Computed values

Co-Ni-Al compound CoNi4Al5 (P4/mmm) by DFT (r2SCAN) => formation energy per atom -0.65 eV/atom
niobium molybdenum oxide Nb3MoO6 (R3) by r2SCAN+D3(BJ) => formation energy per atom -2.25 eV/atom
La2Pt6As (C2/m) by DFT (r2SCAN) => formation energy per atom -0.96 eV/atom
La-Ir-Pt compound La5Ir2Pt2 (Cmce) by DFT (r2SCAN) => formation energy per atom -0.95 eV/atom